Formula, Space group, Theory, Result
CaZnSnN2, Pbca, r²SCAN, cell volume (40 atoms) 586.8 Å³
NiAs-type MgSe, P63/mmc, r²SCAN, cell volume 81.82 Å³; number of atoms in the cell 4
beta-tin Si, -, PET-OMat-S (machine-learned potential), cell volume 61.22 Å³; number of atoms in the cell 4
ordered Ba0.5Sr0.5HfO3, "P4/mmm, no. 123", PET-OMat-S (machine-learned potential), cell volume 145.0 Å³; number of atoms in the cell 10
Cr2Se2BrCl, Pmm2, r2SCAN+rVV10, cell volume (6 atoms) 134.9 Å³; volume per atom 22.48 Å³
NaCaSb, P63/mmc, r2SCAN+rVV10, cell volume (6 atoms) 167.3 Å³
Ag2Ga2GeO6, "C2/m, no. 12", vdW-DF3-opt1, cell volume 277.3 Å³; number of atoms in the cell 22
Zr3GeO8, "P-43m, no. 215", HSE06, cell volume (Z = 1) 128.8 Å³